DFT results

Formula & Space group & Case & Method & Bulk elastic modulus [GPa] \\
\hline
TlCr5Se8 & C2/m & - & r²SCAN & 53 \\
Au$_{3}$Ba$_{8}$Cu & R$\bar{3}$m & - & r²SCAN+rVV10 & 13 \\
AsIn$_{3}$P$_{2}$ & I$\bar{4}$m2 & - & MACE-MPA-0 (machine-learned potential) & 64 \\
Hf2Ti2C3 & C2/m & - & r²SCAN & 195 \\
TiAu8 & I4/mmm & - & EAM (force field) & 156 \\
CoIr$_{3}$NiPt & Pc & 2 + 2 superlattice & PET-OMat-S (machine-learned potential) & 264 \\
CoGa$_{2}$Mg$_{2}$ & I4/mmm & - & r²SCAN & 72 \\
AlCo$_{3}$Mn$_{5}$Nb$_{3}$ & P3m1 & - & PBEsol & 256 \\